DFT results

In4AsSb3 (Pmm2)
functional: PET-OMat-S (machine-learned potential)
remark: without LO-TO splitting
ω_max(Γ): 190 cm^-1

orthorhombic WRuPtPd (#47)
functional: r2SCAN meta-GGA
remark: without LO-TO splitting
ω_max(Γ): 206 cm^-1

rhombohedral SrBeAl(BO3)2F (#146)
functional: r2SCAN meta-GGA
remark: without LO-TO splitting
ω_max(Γ): 1292 cm^-1

ScGe2 (Cmcm), +3.6% uniaxial strain along [001]
functional: DFT-LDA
remark: without LO-TO splitting
ω_max(Γ): 273 cm^-1

InAl3P2Bi2 (Cmm2)
functional: PET-MAD-S 1.6 (machine-learned potential)
remark: without LO-TO splitting
ω_max(Γ): 364 cm^-1

tetragonal NaMg4Sb3 (#123), at 2 gigapascals
functional: r2SCAN meta-GGA
remark: without LO-TO splitting
ω_max(Γ): 290 cm^-1

trigonal Cs3RbNa2Sb2 (#156)
functional: r2SCAN meta-GGA
remark: without LO-TO splitting
ω_max(Γ): 131 cm^-1

monoclinic Ga2S2Se (#9), biaxially strained by -3% in the (001) plane
functional: HSE06 hybrid DFT
remark: without LO-TO splitting
ω_max(Γ): 408 cm^-1

tetragonal LaNbS4 (#88)
functional: GGA-PBEsol
remark: without LO-TO splitting
ω_max(Γ): 416 cm^-1

MgTi2O4 (Fd-3m), +1% biaxial strain in the (110) plane
functional: GFN1-xTB (tight binding)
remark: without LO-TO splitting
ω_max(Γ): 543 cm^-1

rhombohedral CdInSbS (#160)
functional: GGA-PBEsol
remark: without LO-TO splitting
ω_max(Γ): 268 cm^-1

tetragonal WAlGe (#107)
functional: PET-OMat-S (machine-learned potential)
remark: without LO-TO splitting
ω_max(Γ): 324 cm^-1

tetragonal LiTl2CuSe4 (#82)
functional: r²SCAN+rVV10
remark: without LO-TO splitting
ω_max(Γ): 373 cm^-1

tetragonal ZrNbAs (#139), biaxially strained by +0.8% in the (001) plane
functional: HISS
remark: without LO-TO splitting
ω_max(Γ): 293 cm^-1

tetragonal AgCuAl (#107)
functional: PET-OMAD-S (machine-learned potential)
remark: without LO-TO splitting
ω_max(Γ): 256 cm^-1

orthorhombic CuAuIn (#74)
functional: GGA-PBEsol
remark: without LO-TO splitting
ω_max(Γ): 228 cm^-1

tetragonal Pb3ZnS4 (#123)
functional: PET-MAD-S 1.6 (machine-learned potential)
remark: without LO-TO splitting
ω_max(Γ): 325 cm^-1

Y2Ir2Cu (Immm)
functional: r2SCAN meta-GGA
remark: without LO-TO splitting
ω_max(Γ): 207 cm^-1

tetragonal MnTaMoO6 (#102)
functional: r²SCAN+U
remark: without LO-TO splitting
ω_max(Γ): 847 cm^-1

trigonal InAl3SbAs3 (#156), +3% biaxial (10-10) strain at constant perpendicular cell length
functional: r2SCAN meta-GGA
remark: without LO-TO splitting
ω_max(Γ): 346 cm^-1

Ba4GaO (Pmn21)
functional: GGA-PBEsol
remark: without LO-TO splitting
ω_max(Γ): 308 cm^-1

rhombohedral PdCu2Sn4 (#166)
functional: GGA-PBEsol
remark: without LO-TO splitting
ω_max(Γ): 198 cm^-1

rhombohedral Sn2SeTe (#166)
functional: r2SCAN meta-GGA
remark: without LO-TO splitting
ω_max(Γ): 146 cm^-1

Ga3BNAs3 (Pmm2)
functional: r2SCAN meta-GGA
remark: without LO-TO splitting
ω_max(Γ): 614 cm^-1

CsNa2LaCl6 (R3)
functional: PET-OMat-S (machine-learned potential)
remark: without LO-TO splitting
ω_max(Γ): 241 cm^-1

cubic Sc3Al5O12 (#230)
functional: r2SCAN meta-GGA
remark: without LO-TO splitting
ω_max(Γ): 927 cm^-1

trigonal TaTiSi2C4 (#156)
functional: r2SCAN meta-GGA
remark: without LO-TO splitting
ω_max(Γ): 839 cm^-1

orthorhombic Sr4MnTaO8 (#65)
functional: r²SCAN+U
remark: has imaginary modes; without LO-TO splitting
ω_max(Γ): 840 cm^-1

rhombohedral Hg7Se3Te4 (#160)
functional: Stillinger-Weber (force field)
remark: without LO-TO splitting
ω_max(Γ): 207 cm^-1

rhombohedral GaAl3As3Bi (#160)
functional: r2SCAN meta-GGA
remark: without LO-TO splitting
ω_max(Γ): 370 cm^-1

zincblende MgSe (#216), biaxially strained by -1.5% in the (110) plane
functional: r2SCAN meta-GGA
remark: without LO-TO splitting
ω_max(Γ): 281 cm^-1

rhombohedral NbAgCo3Ni (#160), biaxially strained by +1.5% in the (0001) plane
functional: HSE06 hybrid DFT
remark: doubtful: the cells may be in different spin or electronic states, so their differences needn't come from the stated change; without LO-TO splitting
ω_max(Γ): 368 cm^-1